Computed values

Crystal  Symmetry  Method  Remark  Result
Nb2CN  P4/mmm  GGA-PBE  -  unit cell volume 44.09 Å³; number of formula units Z 1
triclinic AgVMoO5(TeO3)  P-1  r²SCAN  -  unit cell volume 363.4 Å³; number of atoms in the cell 24
Hf2S2TeSe  P3m1  PBE+D3(BJ)  -  unit cell volume 574.5 Å³; number of formula units Z 4
orthorhombic Al4NAs3  Amm2  GFN1-xTB (tight binding)  doubtful: it relaxed to a cell whose proportions differ from the given one's by over 8%  unit cell volume (16 atoms) 292.1 Å³
WVN2  Pmma  r²SCAN  -  unit cell volume 75.31 Å³; number of formula units Z 2; volume per atom 9.414 Å³
orthorhombic Ag2AsS3  Imm2  HSE  doubtful: it relaxed to a cell whose proportions differ from the given one's by over 8%  unit cell volume (Z = 2) 276.8 Å³
orthorhombic PbGa2S2Se2  Cccm  SevenNet-l3i5 (machine-learned potential)  -  unit cell volume (Z = 4) 725.4 Å³; volume per atom 25.91 Å³
IrNiCu9Al  P3m1  PET-OMat-S (machine-learned potential)  -  unit cell volume 146.5 Å³; number of formula units Z 1
orthorhombic CoGa2  Fddd  r²SCAN  -  unit cell volume (Z = 16) 673.5 Å³
PrMnO4  P21/c  r2SCAN+rVV10  -  unit cell volume 316.6 Å³; number of formula units Z 4; volume per atom 13.19 Å³
tetragonal K4NaAg3O4  I-42m  MACE-MPA-0 (machine-learned potential)  -  unit cell volume 432.6 Å³; number of formula units Z 2
tetragonal MnFe2Ni  I4/mmm  MEAM (force field)  -  unit cell volume (8 atoms) 94.51 Å³
trigonal Cs3Bi2I6Cl3  P-3m1  HSEsol  -  unit cell volume (Z = 1) 579.0 Å³
L11 NiCu  R-3m  CHGNet 0.3.0 (machine-learned potential)  -  unit cell volume (hexagonal axes) 67.20 Å³; number of formula units Z 3
orthorhombic ordered Hf0.5Ti0.5O2  Pmmm  GGA-PBE  -  unit cell volume 142.3 Å³; number of atoms in the cell 12
chalcopyrite AgGaSe2  I-42d  HSE  -  unit cell volume 402.1 Å³; number of atoms in the cell 16
monoclinic TaSbO5  Pm  PET-MAD-S 1.6+D3(BJ) (machine-learned potential)  -  unit cell volume (Z = 1) 95.48 Å³
orthorhombic Nb3AsP2  Fdd2  r2SCAN+SOC  -  unit cell volume 792.1 Å³; number of atoms in the cell 48
cubic YLu3Ni4Sb4  P-43m  r2SCAN+rVV10  -  unit cell volume 241.3 Å³; number of formula units Z 1
cubic V2WCr  Fm-3m  r²SCAN  -  unit cell volume 218.7 Å³; number of formula units Z 4
rhombohedral In2Sb2S3Se3  R3m  PET-OMat-S+D3(BJ) (machine-learned potential)  -  unit cell volume (hexagonal axes) 729.1 Å³; number of formula units Z 3
trigonal Al2Cr2O9  P-3m1  r2SCAN+rVV10  -  unit cell volume (Z = 1) 219.2 Å³
orthorhombic Ti4RhAl7  Pmmm  GGA-PBEsol  -  unit cell volume (12 atoms) 185.1 Å³
orthorhombic TlHg3O2  Pmma  MACE-MPA-0 (machine-learned potential)  doubtful: it relaxed to a cell whose proportions differ from the given one's by over 8%  unit cell volume (12 atoms) 275.3 Å³; volume per atom 22.94 Å³
hexagonal Cu2HfO3  P-62m  r²SCAN  -  unit cell volume (24 atoms) 321.8 Å³; volume per atom 13.41 Å³
trigonal BaIrAlO6  P-31m  N12  -  unit cell volume (Z = 2) 254.0 Å³
monoclinic SrGa2As2  P2/m  HSE  -  unit cell volume 490.0 Å³; number of formula units Z 4; volume per atom 24.50 Å³
hexagonal NiSn  P63/mmc  r²SCAN  -  unit cell volume (Z = 2) 67.99 Å³
monoclinic AuAgCuIn3  C2/m  MACE-MPA-0 (machine-learned potential)  -  unit cell volume (24 atoms) 493.5 Å³
2H-CuAlO2  -  GGA-PBEsol  -  unit cell volume 79.24 Å³; number of formula units Z 2
L10 FePt  P4/mmm  GGA-PBEsol  -  unit cell volume (2 atoms) 26.81 Å³
tetragonal ThSiTe  I4/mmm  r²SCAN  -  unit cell volume 323.1 Å³; number of atoms in the cell 12